First-principles data

Task: estimate the r2SCAN shifted to the HSE06 gap result for monoclinic HfAgRbS3 in P2_1/m.
Answer: refractive index at 589 nm in a direction 22° from the a axis 2.38, refractive index n_b at 589 nm 2.67 and RI at 589 nm (43° from the c axis) 2.70

Q: What does mBEEF give for tetragonal PbCs2Cl5Br in I4mm?
A: The V/N is 35.3 A^3/atom.

Task: estimate the PBEsol result for ZnIr2Sn2 in P-3m1.
Answer: C33 266.9 GPa, C44 65.16 GPa, Poisson's ratio (Hill) 0.343, speed of sound (longitudinal, polycrystalline) 4.277 km/s, shear sound speed (polycrystalline) 2.092 km/s and Debye temperature (elastic) 267.4 K

Q: What does PBEsol give for orthorhombic ordered Sr0.5Ca0.5SnO3 in Imm2?
A: The V/N is 12.9 A^3/atom.

Q: What does r2SCAN give for monoclinic FeBiSe in P2_1/c?
A: The magnetic moment per atom is 0.00 μ_B/atom.

Q: What does v2-sregTM give for ScFe2In in Fm-3m?
A: The DOS near E_F (about ±0.2 eV) is 1.514 states/eV per atom, the Fermi-surface average of v_F is 1.892 10⁵ m/s, the spin polarization near E_F is -66.12 % and the largest single-site spin moment (m_max) is 2.226 μ_B.

Q: What does PBEsol give for hexagonal RuCoMn3Ge3 in P6_322?
A: The DOS near E_F (about ±0.4 eV) is 0.879 states/eV per atom, the spin polarization near E_F is -35.35 % and the largest single-site spin moment (m_max) is 3.008 μ_B.

Task: estimate the r2SCAN result for trigonal V2IrBaO8 in P-3.
Answer: CBM effective mass 12.00 m_0

Task: estimate the r2SCAN result for Ag3Au13 in Amm2.
Answer: DOS(E_F) 0.24 per eV per atom

Q: What does PBEsol+DMFT give for rhombohedral Fe3Pt2Mn3 in R-3m (at 4.5 GPa) (remark: not the ground state)?
A: The largest long-lived d-shell local moment in the paramagnetic state is 3.232 μ_B and the largest equal-time local magnetic moment of any d shell is 3.463 μ_B.

Task: estimate the HSE06 result for tetragonal Hg2Be3S3Te2 in I-4m2.
Answer: calculated band-gap energy 0.90 eV

Task: estimate the r2SCAN result for Ca3Au3Al8 in C2/m.
Answer: DOS(E_F) 0.27 per eV per atom